Calculated properties

compound, symmetry, functional, result
Pb4BiO8P, P-1, r²SCAN+rVV10, occupation n_6s per Pb atom 1.7; Pb 6s-band center vs. VBM (occupied states) -5.61 eV; occupation n_6p per Pb atom 1.1; Pb 6p-band center vs. VBM (occupied states) -2.76 eV; occupation n_6s per Bi atom 1.7; Bi 6s-band center vs. VBM (occupied states) -8.31 eV
BiInIr2Nb2, I-42d, r²SCAN, occupation n_4d per Nb atom 4.1; Nb 4d-band center vs. VBM (occupied states) -2.21 eV; occupation n_5d per Ir atom 8.0; Ir 5d-band center vs. VBM (occupied states) -3.01 eV; occupation n_5s per In atom 1.1; In 5s-band center vs. VBM (occupied states) -6.04 eV
CrZr6Si2, P-62m, r²SCAN, occupation n_4d per Zr atom 3.1; centroid of the occupied Zr 4d PDOS (EF = 0) -1.60 eV; occupation n_3d per Cr atom 5.1; centroid of the occupied Cr 3d PDOS (EF = 0) -1.95 eV; occupation n_3p per Si atom 3.1; centroid of the occupied Si 3p PDOS (EF = 0) -2.54 eV
CrNaF4, P2_1/c, r²SCAN+U, occupation n_3d per Cr atom 3.8; Cr 3d-band center vs. VBM (occupied states) -2.06 eV; occupation n_2p per F atom 5.7; F 2p-band center vs. VBM (occupied states) -3.56 eV
CsKH6TeO10S, P2_1/c, r²SCAN, occupation n_5p per Cs atom 6.0; Cs 5p-band center vs. VBM (occupied states) -5.51 eV; occupation n_3p per K atom 6.0; K 3p-band center vs. VBM (occupied states) -10.79 eV; occupation n_1s per H atom 0.3; H 1s-band center vs. VBM (occupied states) -6.31 eV
Pd3Ca2As2, C2/m, r²SCAN, occupation n_4d per Pd atom 9.4; centroid of the occupied Pd 4d PDOS (EF = 0) -3.10 eV; occupation n_4s per As atom 1.7; centroid of the occupied As 4s PDOS (EF = 0) -11.50 eV; occupation n_4p per As atom 4.0; centroid of the occupied As 4p PDOS (EF = 0) -3.62 eV
Cd3CaTl4F12, Im-3m, r²SCAN, occupation n_6s per Tl atom 1.9; Tl 6s-band center vs. VBM (occupied states) -2.19 eV; occupation n_6p per Tl atom 0.4; Tl 6p-band center vs. VBM (occupied states) -2.46 eV; occupation n_4d per Cd atom 9.9; Cd 4d-band center vs. VBM (occupied states) -5.13 eV
AcMoN3, C2/c, r²SCAN, occupation n_6d per Ac atom 1.3; Ac 6d-band center vs. VBM (occupied states) -2.26 eV; occupation n_5f per Ac atom 0.5; Ac 5f-band center vs. VBM (occupied states) -1.71 eV; occupation n_4d per Mo atom 4.0; Mo 4d-band center vs. VBM (occupied states) -3.35 eV